First-principles data

Within r2SCAN, CuRb3O2 (P21/c) is found to have a rubidium 4p occupation number per atom of 5.9, a centroid of the occupied Rb 4p PDOS (E_VBM = 0) of -11.59 eV, a copper 3d occupation number per atom of 9.5, a centroid of the occupied Cu 3d PDOS (E_VBM = 0) of -1.72 eV, an oxygen 2p occupation number per atom of 5.3 and a centroid of the occupied O 2p PDOS (E_VBM = 0) of -2.11 eV.
CrAlCdO4 (P4122) was studied in r²SCAN+U, where its oxygen 2p occupation number per atom equals 5.2 and its centroid of the occupied O 2p PDOS (E_VBM = 0) equals -3.12 eV.
Ga2Li2GeS6 (Fdd2) was studied in r2SCAN, where its sulfur 3p occupation number per atom equals 4.7 and its centroid of the occupied S 3p PDOS (E_VBM = 0) equals -2.02 eV.
Within r2SCAN, InNi5Eu (R-3m) is found to have a europium 5d occupation number per atom of 2.3, an occupied Eu 5d band center relative to the Fermi level of -3.07 eV, a europium 4f occupation number per atom of 6.7, an occupied Eu 4f band center relative to the Fermi level of -0.39 eV, a nickel 3d occupation number per atom of 8.8 and an occupied Ni 3d band center relative to the Fermi level of -1.87 eV.
Within r2SCAN, Eu2Si5N8 (Pmn21) is found to have a nitrogen 2p occupation number per atom of 4.5 and a centroid of the occupied N 2p PDOS (E_VBM = 0) of -5.94 eV.
AlCrPt2 (P4/mmm) was studied in r2SCAN, where its platinum 5d occupation number per atom equals 9.0, its occupied Pt 5d band center relative to the Fermi level equals -4.15 eV, its chromium 3d occupation number per atom equals 4.9, its occupied Cr 3d band center relative to the Fermi level equals -2.36 eV, its aluminum 3p occupation number per atom equals 2.2 and its occupied Al 3p band center relative to the Fermi level equals -4.83 eV.
Within r²SCAN+rVV10, C11H12Cl3N2O2PS (P-1) is found to have an oxygen 2p occupation number per atom of 5.0, a centroid of the occupied O 2p PDOS (E_VBM = 0) of -2.68 eV, a nitrogen 2p occupation number per atom of 3.6, a centroid of the occupied N 2p PDOS (E_VBM = 0) of -6.19 eV, a sulfur 3p occupation number per atom of 3.8 and a centroid of the occupied S 3p PDOS (E_VBM = 0) of -4.07 eV.
OsPbAg2Cl8 (P2/m) was studied in r²SCAN+rVV10, where its silver 4d occupation number per atom equals 9.9, its occupied Ag 4d band center relative to the Fermi level equals -2.48 eV, its lead 6s occupation number per atom equals 2.0, its occupied Pb 6s band center relative to the Fermi level equals -7.40 eV, its lead 6p occupation number per atom equals 1.2 and its osmium 5d occupation number per atom equals 6.2.
Pd8Ge2Sb (C2/m) was studied in r2SCAN, where its antimony 5s occupation number per atom equals 1.5, its occupied Sb 5s band center relative to the Fermi level equals -10.33 eV, its antimony 5p occupation number per atom equals 3.2 and its occupied Sb 5p band center relative to the Fermi level equals -4.35 eV.
Sc6Pd5Ag (Immm) was studied in r2SCAN, where its scandium 3d occupation number per atom equals 1.8, its occupied Sc 3d band center relative to the Fermi level equals -2.32 eV, its palladium 4d occupation number per atom equals 9.3, its occupied Pd 4d band center relative to the Fermi level equals -3.68 eV, its silver 4d occupation number per atom equals 9.7 and its occupied Ag 4d band center relative to the Fermi level equals -5.67 eV.
TaNb2VTe8 (R3m) was studied in r²SCAN+rVV10, where its tellurium 5s occupation number per atom equals 1.8, its occupied Te 5s band center relative to the Fermi level equals -11.18 eV, its tellurium 5p occupation number per atom equals 4.2 and its occupied Te 5p band center relative to the Fermi level equals -2.81 eV.
Sn5GaAu4 (Immm) was studied in r2SCAN, where its gold 5d occupation number per atom equals 9.6, its occupied Au 5d band center relative to the Fermi level equals -5.21 eV, its gallium 4s occupation number per atom equals 1.6, its occupied Ga 4s band center relative to the Fermi level equals -5.73 eV, its gallium 4p occupation number per atom equals 1.8 and its occupied Ga 4p band center relative to the Fermi level equals -3.75 eV.
Within r2SCAN, AgMoHf2 (P4/mmm) is found to have a hafnium 5d occupation number per atom of 3.0, an occupied Hf 5d band center relative to the Fermi level of -1.95 eV, a molybdenum 4d occupation number per atom of 5.5, an occupied Mo 4d band center relative to the Fermi level of -1.72 eV, a silver 4d occupation number per atom of 9.7 and an occupied Ag 4d band center relative to the Fermi level of -5.53 eV.
Within r2SCAN, Sn2Y2Sr2S (I4/mmm) is found to have an yttrium 4d occupation number per atom of 2.0, an occupied Y 4d band center relative to the Fermi level of -2.97 eV, a tin 5s occupation number per atom of 1.6, an occupied Sn 5s band center relative to the Fermi level of -6.93 eV, a tin 5p occupation number per atom of 3.8 and an occupied Sn 5p band center relative to the Fermi level of -1.47 eV.
Cs2PtC2O6 (C2/m) was studied in r2SCAN, where its oxygen 2p occupation number per atom equals 4.8 and its centroid of the occupied O 2p PDOS (E_VBM = 0) equals -4.54 eV.
AuCs3Cl2 (Immm) was studied in r²SCAN+rVV10, where its cesium 5p occupation number per atom equals 6.0, its centroid of the occupied Cs 5p PDOS (E_VBM = 0) equals -7.49 eV, its gold 5d occupation number per atom equals 10, its centroid of the occupied Au 5d PDOS (E_VBM = 0) equals -1.36 eV, its chlorine 3p occupation number per atom equals 5.8 and its centroid of the occupied Cl 3p PDOS (E_VBM = 0) equals -1.90 eV.
SnPt3Ca2 (R-3m) was studied in r2SCAN, where its platinum 5d occupation number per atom equals 9.2, its occupied Pt 5d band center relative to the Fermi level equals -3.37 eV, its tin 5s occupation number per atom equals 1.5, its occupied Sn 5s band center relative to the Fermi level equals -8.38 eV, its tin 5p occupation number per atom equals 3.2 and its occupied Sn 5p band center relative to the Fermi level equals -3.82 eV.
ZnNi2 (P-3m1) was studied in r2SCAN, where its nickel 3d occupation number per atom equals 9.0, its occupied Ni 3d band center relative to the Fermi level equals -1.69 eV, its zinc 3d occupation number per atom equals 10 and its occupied Zn 3d band center relative to the Fermi level equals -7.29 eV.
Within r2SCAN, Li4AlSbO6 (C2) is found to have an oxygen 2p occupation number per atom of 5.2 and a centroid of the occupied O 2p PDOS (E_VBM = 0) of -1.91 eV.
Within r²SCAN+rVV10, TlCsSeO4 (I-4) is found to have a cesium 5p occupation number per atom of 6.0, a centroid of the occupied Cs 5p PDOS (E_VBM = 0) of -6.53 eV, a thallium 6s occupation number per atom of 1.9, a centroid of the occupied Tl 6s PDOS (E_VBM = 0) of -2.45 eV, a thallium 6p occupation number per atom of 0.5 and a centroid of the occupied Tl 6p PDOS (E_VBM = 0) of -3.09 eV.
TlCsSiSeS2 (C2/m) was studied in r²SCAN+rVV10, where its cesium 5p occupation number per atom equals 6.0, its centroid of the occupied Cs 5p PDOS (E_VBM = 0) equals -7.83 eV, its thallium 6s occupation number per atom equals 1.9, its centroid of the occupied Tl 6s PDOS (E_VBM = 0) equals -3.87 eV, its thallium 6p occupation number per atom equals 1.0 and its silicon 3p occupation number per atom equals 2.2.
BaMgZn3 (P42/mmc) was studied in r2SCAN, where its barium 5p occupation number per atom equals 6.0, its occupied Ba 5p band center relative to the Fermi level equals -13.65 eV, its zinc 3d occupation number per atom equals 10 and its occupied Zn 3d band center relative to the Fermi level equals -7.28 eV.
Within r2SCAN, GaRh3Ca2Ge4 (P-4m2) is found to have a rhodium 4d occupation number per atom of 8.5, an occupied Rh 4d band center relative to the Fermi level of -2.69 eV, a gallium 4s occupation number per atom of 1.1, an occupied Ga 4s band center relative to the Fermi level of -7.29 eV, a gallium 4p occupation number per atom of 2.3 and an occupied Ga 4p band center relative to the Fermi level of -4.31 eV.
Within r²SCAN+rVV10, VYS4 (P-1) is found to have an yttrium 4d occupation number per atom of 1.8, a vanadium 3d occupation number per atom of 3.7, a centroid of the occupied V 3d PDOS (E_VBM = 0) of -2.40 eV, a sulfur 3p occupation number per atom of 4.5 and a centroid of the occupied S 3p PDOS (E_VBM = 0) of -2.00 eV.